AlMoO4 [Cmmm, No. 65] was studied in r²SCAN+U, where its S_vib at 50 K equals 2.4 J/(mol K), its S_vib at 100 K equals 13.8 J/(mol K), its S_vib at 200 K equals 49.8 J/(mol K), its S_vib at 298 K equals 86.4 J/(mol K), its S_vib at 600 K equals 171.6 J/(mol K) and its S_vib at 1000 K equals 243.6 J/(mol K).
Within r²SCAN, Sc3GeS2 [P-3m1] is found to have a hull distance of 48 meV/atom, a cohesion energy of 5.36 eV atom⁻¹, a N(EF) of 0.33 per eV per atom, a γ_bare of 4.62 mJ/(mol K²) and a density of 3.98 g/cm^3.
ScRh2IrB [P4/mmm] was studied in r²SCAN, where its hull distance equals 18 meV/atom, its cohesion energy equals 6.43 eV atom⁻¹, its N(EF) equals 0.59 per eV per atom, its γ_bare equals 7.00 mJ/(mol K²), its density equals 10.93 g/cm^3 and its ΔEf with SOC equals -0.773 eV atom⁻¹.
Within first-order quasi-harmonic phonons in HSE06 (with r²SCAN's k-mesh correction), ZrW2N4 [Cc, No. 9] is found to have an orientationally averaged CLTE at T = 300 K calculated with HSE06 of 3.4 ×10⁻⁶ K⁻¹, a HSE06 mean CLTE, 300 K to 1000 K of 4.4 ×10⁻⁶ K⁻¹, a HSE06 Grüneisen parameter γ at 300 K of 1.16, a rate of pressure rise with temperature at constant volume (HSE06, 300 K) of 2.87 MPa/K, a B_Reuss at 300 K from HSE06 of 280.1 GPa and a specific heat at constant pressure at 300 K calculated with HSE06 of 119.7 J/(mol K).
La2NiGa [P21/m, No. 11] was studied in r²SCAN+DMFT at 600 K with a fixed double counting, where its share of the density of states projected onto magnetic ions at the poorer gap edge in dynamical mean-field theory (0 if there is no gap or a wide band sets it) equals 0.00 % and its electronic heat capacity coefficient by DMFT equals 7.16 mJ/(mol K²).
Ti2FeCoSb2 [R3m, No. 160] was studied in r²SCAN, where its hull distance equals 33 meV/atom, its cohesion energy equals 4.46 eV atom⁻¹, its N(EF) equals 0.43 per eV per atom, its γ_bare equals 6.12 mJ/(mol K²), its density equals 7.28 g/cm^3 and its ΔEf with SOC equals -0.483 eV atom⁻¹.
HoMgNi2As2 [P-3m1, No. 164] (double counting: fixed, bands: r2scan, kelvin: 600) was studied in r²SCAN+DMFT at 600 K with a fixed double counting (remark: 4f levels left out), where its share of the density of states projected onto magnetic ions at the poorer gap edge in dynamical mean-field theory (0 if there is no gap or a wide band sets it) equals 0.00 % and its electronic heat capacity coefficient by DMFT equals 8.796 mJ/(mol K²).
Within r²SCAN, Sc6AgAl5 [Cmmm, No. 65] is found to have a hull distance of 9 meV/atom, a cohesion energy of 4.18 eV atom⁻¹, a N(EF) of 0.52 per eV per atom, a γ_bare of 14.9 mJ/(mol K²) and a density of 3.64 g/cm^3.
Y3Pd3Al8 [C2/m, No. 12] was studied in r²SCAN, where its hull distance equals 48 meV/atom, its cohesion energy equals 4.55 eV atom⁻¹, its N(EF) equals 0.32 per eV per atom, its γ_bare equals 10.6 mJ/(mol K²) and its density equals 5.17 g/cm^3.
CaLa2P2 [P4/mbm, No. 127] was studied in r²SCAN+rVV10, where its hull distance equals 19 meV/atom, its cohesion energy equals 4.99 eV atom⁻¹, its N(EF) equals 0.33 per eV per atom, its γ_bare equals 3.85 mJ/(mol K²) and its density equals 4.87 g/cm^3.
Within r²SCAN, Ni7PdPt3 [P1, No. 1] is found to have a hull distance of 34 meV/atom, a cohesion energy of 4.94 eV atom⁻¹, a N(EF) of 1.10 per eV per atom, a γ_bare of 28.5 mJ/(mol K²), a density of 13.37 g/cm^3 and a ΔEf with SOC of -0.054 eV atom⁻¹.
HfTi2Ir3 [P4/mmm, No. 123] was studied in r²SCAN, where its hull distance equals 48 meV/atom, its cohesion energy equals 7.14 eV atom⁻¹, its N(EF) equals 0.67 per eV per atom, its γ_bare equals 9.42 mJ/(mol K²), its density equals 15.1 g/cm^3 and its ΔEf with SOC equals -0.946 eV atom⁻¹.